| crystal | symmetry | method | result |
|---|---|---|---|
| SnGe | R-3m | PET-MAD-S 1.6 (machine-learned potential) | cell volume (hexagonal axes) 353.5 Å³; number of atoms in the cell 12 |
| LaRhGe3 | I4mm | r2SCAN | cell volume 198.4 Å³; number of formula units Z 2; volume per atom 19.84 Å³ |